DFT results

lanthanum tin fluoride (LaSnF₇) (Pmmn, No. 59), metal: Al by r2SCAN+rVV10 -> reductive stability limit versus aluminum metal 2.15 V, first-step Al uptake capacity 93 mAh/g